Calculated properties

magnesium cadmium calcium telluride (Mg2CdCaTe4) (Cm) by SevenNet-0 (machine-learned potential) => volume of the unit cell (16 atoms) 599.5 Å³
Zr-Ag-Zn-In compound ZrAgZnIn (Pmmm) by r²SCAN => volume of the unit cell 76.36 Å³, number of atoms in the cell 4
magnesium tin oxide (Mg3SnO4) (Cmmm) by MACE-MPA-0 (machine-learned potential) => volume of the unit cell 184.6 Å³, number of formula units Z 2, volume per atom 11.54 Å³
PbZn2SnS4 (Pmmm) by r²SCAN => volume of the unit cell (8 atoms) 168.3 Å³
rubidium sodium silver arsenide (RbNa2Ag3As2) (R-3m) by r²SCAN+rVV10 => volume of the unit cell (hexagonal axes, Z = 3) 583.2 Å³
Mg2SnSiP4 (I-4) by r²SCANh => volume of the unit cell 364.3 Å³, number of atoms in the cell 16
cesium palladium bromide (Cs2PdBr4) (P4_2/mnm) by r²SCAN+rVV10 => volume of the unit cell 560.3 Å³, number of formula units Z 2
chlorothiazide (C7H6ClN3O4S2) (P1) by r²SCAN+D3(BJ) (remark: doubtful: the cell isn't fully relaxed) => volume of the unit cell 257.0 Å³, number of formula units Z 1, volume per atom 11.17 Å³
Sc4PN2 (Cmcm) by r²SCAN => volume of the unit cell 406.8 Å³, number of formula units Z 4
half-Heusler NiScSb by PET-OMat-S (machine-learned potential) => volume of the unit cell (Z = 4) 227.4 Å³
Ti2Cr3Si (P63/mmc) by PBE => volume of the unit cell 160.6 Å³, number of formula units Z 2
Y2Ni8Be9 (R-3m) by r²SCAN => volume of the unit cell (hexagonal axes) 617.9 Å³, number of atoms in the cell 57, volume per atom 10.84 Å³
Ni2SeBr2 (P6_3/mmc) by r²SCAN+rVV10 => volume of the unit cell (10 atoms) 203.0 Å³
bismuth copper oxide (Bi3CuO6) (P2/m) by r²SCANh => volume of the unit cell 145.2 Å³, number of atoms in the cell 10
Y3Ni2Ge4 (C2/m) by r²SCAN => volume of the unit cell (Z = 2) 337.5 Å³, volume per atom 18.75 Å³
As2S2Te (I4_1md) by PET-OMat-S (machine-learned potential) => volume of the unit cell (20 atoms) 654.1 Å³, volume per atom 32.71 Å³